Crystal & Space group & Theory & Remark & Magnetic moment [μB/formula unit] \\
\hline
Fe1 Pb1 Sn1 & Ima2, orthorhombic & GGA-PBEsol & another spin order may be lower & 1.82 \\